DFT results

With r2SCAN, we obtain for AlTi2N MAX phase a lattice parameter c of 13.618 Å. In the lab, it shows c = 13.61 Å (Cr2AlC type).

Calculations on Ag4PdCa5 [P4/mmm, tetragonal] (+1% strain applied along the [100] axis) with r2SCAN yield a lattice parameter c of 18.28 Å, a theoretical density of 5.028 g cm⁻³, a nearest-neighbor distance averaged over all atoms of 3.151 Å, a shortest Pd–X distance (X in the first shell) of 3.080 Å, a maximum distance from Pd to its first-shell neighbors of 3.080 Å and an average Poisson strain of -0.334 %.